MgPu2Cl6 [C2/m]; r2SCAN+rVV10; cell volume: 471.4 Å³; number of atoms in the cell: 18; volume per atom: 26.19 Å³
Te2Se [C2]; rev-vdW-DF2; cell volume: 180.8 Å³; number of formula units Z: 2; volume per atom: 30.14 Å³